Calculated properties

| Crystal | Space group | Method | Result |
|---|---|---|---|
| D019 Ti3Al | - | r2SCAN | unit cell volume (8 atoms) 132.5 Å³ |
| AgAl3 | I4/mmm | PBEsol | unit-cell volume 131.5 Å³; number of formula units Z 2 |